Computed values

CaSc₂HfS₆ in R3, rhombohedral
functional: r²SCAN
magnitude of e²qQ/h at the Hf site: 38.7 MHz
Hf NQR frequency ν_NQR (highest line): 8.28 MHz

Ra₂PI in R3̄m, rhombohedral
functional: r2SCAN+rVV10
magnitude of e²qQ/h at the I site: 28.0 MHz
I NQR frequency ν_NQR (highest line): 8.41 MHz

Nb₄CuSi in P4/mcc, tetragonal
functional: r²SCAN
magnitude of e²qQ/h at the Cu site: 2.94 MHz
Cu NQR frequency ν_NQR (highest line): 1.47 MHz
Vzz(Si): 4.14 ×10²¹ V/m²
asymmetry parameter of the electric field gradient at Si: 0.00

MgHfZn₁₁ in C2/m, monoclinic
functional: r²SCAN
magnitude of e²qQ/h at the Hf site: 365 MHz
Hf NQR frequency ν_NQR (highest line): 71.2 MHz

potassium hydroxide in Cmc2₁, orthorhombic
functional: r²SCAN
magnitude of e²qQ/h at the O site: 7.49 MHz
O NQR frequency ν_NQR (highest line): 2.25 MHz
Vzz(H): 3.90 ×10²¹ V/m²
asymmetry parameter of the electric field gradient at H: 0.00
magnitude of e²qQ/h at the H site: 0.269 MHz
H NQR frequency ν_NQR (highest line): 0.202 MHz

InVO₂(SeO₃)₂ in Pm, monoclinic
functional: r²SCAN
magnitude of e²qQ/h at the V site: 8.43 MHz
V NQR frequency ν_NQR (highest line): 1.71 MHz

NiGa₂Se₄ in P3̄m1, trigonal
functional: r2SCAN+rVV10
magnitude of e²qQ/h at the Ga site: 24.6 MHz
Ga NQR frequency ν_NQR (highest line): 12.3 MHz